r2SCAN+U run on Ag2V2O7 in C2/c finished: shear modulus of elasticity = 18 GPa, Young's modulus (Y) = 48 GPa
DFT (r2SCAN) run on IrUB₃ in P6₃/mmc finished: calculated electronic band gap Eg with SOC included = 0.00 eV
r2SCAN+rVV10 run on Na2U2O7 in C2/m finished: net spin moment = 0.00 μB per atom
r2SCAN+rVV10 run on BaTiO₃(112̄0) [R3m] on top of AlGa₃N₄(010) [Cm] [wurtzite (11-20)] finished: separation work = 1.64 J/m2, d_min (film–substrate) = 1.76 angstrom